First-principles data

- LiScS₂ [R3̄m, no. 166]: r²SCAN unit-cell volume (hexagonal axes, 12 atoms) 215.0 Å³
- HfZnAl [Imma, no. 74]: OFR2 unit-cell volume (Z = 4) 194.9 Å³
- AuScSe₂ [P3m1, no. 156]: GGA-PBE (remark: doubtful: it relaxed to a cell whose proportions differ from the given one's by over 8%) unit-cell volume (4 atoms) 112.0 Å³
- Ta2Ir6B [Fm-3m]: GGA-PBE unit-cell volume (36 atoms) 517.7 Å³, volume per atom 14.38 Å³
- Ti₃N [R3̄m, no. 166]: r²SCAN unit-cell volume (hexagonal axes) 163.9 Å³, number of formula units Z 3, volume per atom 13.66 Å³
- KAu [Fm3̄m, no. 225]: DFT-LDA unit-cell volume (8 atoms) 256.0 Å³
- AlTe [C2/m, no. 12]: HSE06+D3(BJ) unit-cell volume (8 atoms) 235.8 Å³, volume per atom 29.47 Å³
- ordered Si₀.₅Ge₀.₁₂₅Sn₀.₃₇₅ [Cm, no. 8]: GGA-PBEsol unit-cell volume 405.0 Å³, number of atoms in the cell 16
- ordered Sn₀.₅Si₀.₅O₂ [Pc, no. 7]: r²SCAN unit-cell volume (12 atoms) 197.6 Å³
- AgCo₇ [P6̄m2, no. 187]: r²SCAN unit-cell volume (Z = 1) 92.03 Å³
- KLiSeO₄ [Imm2, no. 44]: HSE unit-cell volume 260.1 Å³, number of formula units Z 2
- Rh₅Ni [P4/mmm, no. 123]: r²SCAN unit-cell volume 79.22 Å³, number of atoms in the cell 6, volume per atom 13.20 Å³